DFT results

NiBO3 (#167) by DFT-HSE06 → largest sphere-integrated Ni moment magnitude 1.26 Bohr magnetons
K6BiF12 (#148) by DFT-HSE06 → largest sphere-integrated F moment magnitude 0.17 Bohr magnetons